Computed values

According to r2SCAN, tetragonal ZnPd2Pt5 [I4/mmm] has a unit-cell volume (16 atoms) of 239.3 Å³ and a volume per atom of 14.96 Å³.
According to LDA, tetragonal GeS2 [I-42d] has a unit-cell volume (12 atoms) of 263.7 Å³.
At the MACE-MPA-0 (machine-learned potential) level, Ba4CuAgIn2O8 [I4/mmm] shows a unit-cell volume (Z = 2) of 655.6 Å³ and a volume per atom of 20.49 Å³.
At the PBEsol level, orthorhombic SnPd3 [Pmmn] shows a unit-cell volume of 125.4 Å³ and a number of atoms in the cell of 8.
According to r2SCAN, orthorhombic GaCoDy [Pnma] has a unit-cell volume (12 atoms) of 214.8 Å³ and a volume per atom of 17.90 Å³.
According to PBEsol, trigonal MoSiC2 [P3m1] has a unit-cell volume of 91.36 Å³, a number of atoms in the cell of 8 and a volume per atom of 11.42 Å³.
At the r2SCAN level, rhombohedral Ga2Zn2Au2Sc [R-3m] shows a unit-cell volume (hexagonal axes) of 363.7 Å³ and a number of formula units Z of 3.
According to LAK, cubic In [Fm-3m] has a unit-cell volume of 115.6 Å³, a number of atoms in the cell of 4 and a volume per atom of 28.91 Å³.